Crystal & Space group & Theory & Remark & Result \\
\hline
monoclinic Pd₇Al₁₃ & Cm & r2SCAN & - & cell volume V (Z = 2) 644.4 Å³ \\
triclinic Li₂InAlSeS₃ & P1 & LDA & - & cell volume V 168.1 Å³; number of atoms in the cell 8; volume per atom 21.02 Å³ \\
HfNbPtS6 & P3m1 & r2SCAN+rVV10 & - & cell volume V 183.0 Å³; number of formula units Z 1 \\
tetragonal Sr₂YTaO₆ & I4/m & PBE & - & cell volume V 288.4 Å³; number of atoms in the cell 20 \\
trigonal BiTe₂ & P3̄m1 & r2SCAN+D4 & - & cell volume V 100.3 Å³; number of atoms in the cell 3 \\
tetragonal Bi₂OSBr₂ & P4̄m2 & MACE-MPA-0+D3(BJ) (machine-learned potential) & - & cell volume V (6 atoms) 140.7 Å³ \\
orthorhombic SrAu₂In₂ & Pnma & r2SCANh & - & cell volume V (20 atoms) 493.8 Å³; volume per atom 24.69 Å³ \\
TaNb2Au2 & I4/mmm & r2SCAN & - & cell volume V (10 atoms) 176.6 Å³; volume per atom 17.66 Å³ \\
monoclinic CoNiAl₂ & P2₁ & EAM (force field) & - & cell volume V 93.66 Å³; number of atoms in the cell 8 \\
tetragonal NbAs & I4₁md & PET-OMAD-S (machine-learned potential) & - & cell volume V (Z = 4) 137.6 Å³ \\
HfNbV2N4 & P3m1 & PBEsol & - & cell volume V (Z = 1) 77.21 Å³; volume per atom 9.652 Å³ \\
Zr2Ti2CrN5 & I4mm & PET-OMat-S (machine-learned potential) & not the ground state & cell volume V (20 atoms) 213.5 Å³ \\
tetragonal Zr₂TiAg & P4₂/mmc & EAM (force field) & - & cell volume V (Z = 2) 166.6 Å³ \\
orthorhombic HgZn₂Se₃ & Imm2 & r2SCAN & - & cell volume V (Z = 2) 297.0 Å³; volume per atom 24.75 Å³ \\
AlB2-type YB₂ & - & r2SCAN+rVV10 & - & cell volume V 36.29 Å³; number of atoms in the cell 3; volume per atom 12.10 Å³ \\
cubic perovskite PbTiO₃ & - & r2SCAN & - & cell volume V 61.14 Å³; number of atoms in the cell 5 \\